Computed values

Crystal & Space group & System & Theory & Theoretical band gap with SOC [eV] \\
\hline
MgGexSi1−xAs2 (x = 0.5) & I-42d, No. 122 & random-alloy phase & HSE06 hybrid DFT & 1.80 \\